According to r²SCAN, La3ZrSb2As3 [P63/mcm, #193] has a net magnetic moment of 0.00 μB/formula unit.